W3Ru3AgAl [Pmm2] | DFT (PBEsol) | unit-cell volume (Z = 1) 118.7 Å³
Sc2Pd4ZnIn [C2] | DFT (PBEsol) | cell volume V 781.2 Å³ | number of atoms in the cell 48 | volume per atom 16.28 Å³
AgCa2LaSe4 [I4/mmm] | DFT (r2SCAN) | volume of the conventional unit cell (Z = 2) 425.8 Å³
HgNiF6 [R-3] | r2SCAN+U | unit cell volume (hexagonal axes, 24 atoms) 301.9 Å³ | volume per atom 12.58 Å³
Ta2NbRu3GeSi2 [Amm2] | DFT (PBEsol) | cell volume V (Z = 2) 264.7 Å³ | volume per atom 14.71 Å³
PbGe2SeTe2 [I4/mmm] | DFT-LDA | cell volume V (12 atoms) 312.6 Å³ | volume per atom 26.05 Å³
Zr2FeNi9 [P4/mmm] | hybrid DFT (HSE06) | unit cell volume 147.2 Å³ | number of atoms in the cell 12
Cu5PdS4 [Pmmn] | DFT (r2SCAN) | unit cell volume 316.8 Å³ | number of atoms in the cell 20
Hf3TiRh4As4 [P-43m] | SOGGA11 | cell volume 219.8 Å³ | number of atoms in the cell 12 | volume per atom 18.31 Å³
LiBC4N4 [P-43m] | PET-OMAD-S+D3(BJ) (machine-learned potential) | unit cell volume 162.0 Å³ | number of atoms in the cell 10 | volume per atom 16.20 Å³
Y4B3 [Pmmm] | DFT (r2SCAN) | cell volume V (70 atoms) 1405 Å³
Zr3NiIr2InGa2 [Amm2] | DFT (r2SCAN) | unit-cell volume 310.5 Å³ | number of atoms in the cell 18
Pt2CuGa [P4/mmm] | HISS | volume of the unit cell (4 atoms) 55.46 Å³ | volume per atom 13.87 Å³
Bi2ReO6 [I4/mmm] | DFT (r2SCAN) | unit-cell volume 234.9 Å³ | number of formula units Z 2 | volume per atom 13.05 Å³
KO4H4F [Pbca] | DFT (r2SCAN) | cell volume V (Z = 8) 802.4 Å³
C24H16Cl2Cu2N2O2 [P-1] | r2SCAN+rVV10 | volume of the conventional unit cell (Z = 1) 477.1 Å³